compound & space group & functional & result \\
\hline
BaMg4Cd2 & P4_2/mnm, No. 136 & DFT (r2SCAN) & unit cell volume 376.9 Å³; number of atoms in the cell 14; volume per atom 26.92 Å³ \\
In5Bi3 & I4/mcm & DFT (LDA) & cell volume V 864.1 Å³; number of atoms in the cell 32 \\
AgAu6Ga & P4/mmm, No. 123 & DFT (r2SCAN) & unit-cell volume 138.2 Å³; number of formula units Z 1 \\
CdB2TiO6 & R-3 & r2SCAN+rVV10 & unit-cell volume (hexagonal axes) 299.8 Å³; number of formula units Z 3 \\
Sr2WTiO6 & C2/m, No. 12 & hybrid DFT (HSE06) & cell volume V 243.5 Å³; number of formula units Z 2; volume per atom 12.18 Å³ \\
CsIrSn & P4/nmm & DFT-PBE & volume of the unit cell 249.7 Å³; number of formula units Z 2 \\
Sb2SeTe2 & R3m & r2SCAN+D3(BJ) & cell volume (hexagonal axes, Z = 3) 459.1 Å³; volume per atom 30.61 Å³ \\
In2AlP3 & P3m1 & MACE-MPA-0 (machine-learned potential) & cell volume (Z = 1) 147.2 Å³ \\